We ran PET-OMAD-S (machine-learned potential) on Ga$_2$AlAs$_2$Sb (P3m1) and found that its volume of the conventional unit cell (12 atoms) is 296.6 Å³.